SrCuMnAs2 (I-4m2) was studied in SevenNet-l3i5 (machine-learned potential) (remark: doubtful: it relaxed to a cell whose proportions differ from the given one's by over 8%), where its unit-cell volume equals 206.7 Å³ and its number of atoms in the cell equals 10.
Within HSE06, Zr2CSn (R-3m) is found to have a unit cell volume (hexagonal axes) of 216.5 Å³ and a number of formula units Z of 3.
Within MACE-MPA-0 (machine-learned potential), ZrVCu2Ga4 (P4mm) is found to have a unit cell volume (Z = 1) of 126.0 Å³.
Within r2SCAN+rVV10, Sr2CuSi (R3m) is found to have a cell volume V (hexagonal axes) of 376.3 Å³, a number of formula units Z of 3 and a volume per atom of 31.36 Å³.
zinc-blende gallium(III) nitride (F-43m) was studied in PBE, where its volume of the conventional unit cell (8 atoms) equals 94.16 Å³ and its volume per atom equals 11.77 Å³.
Th7Rh3 (P6_3mc) was studied in r²SCAN, where its conventional cell volume (Z = 2) equals 545.6 Å³.
KRb3Cl4F4 (Amm2) was studied in SevenNet-l3i5 (machine-learned potential), where its cell volume V equals 614.8 Å³ and its number of formula units Z equals 2.
La8AuZn2 (C2/m) was studied in r²SCAN, where its volume of the conventional unit cell equals 689.0 Å³ and its number of atoms in the cell equals 22.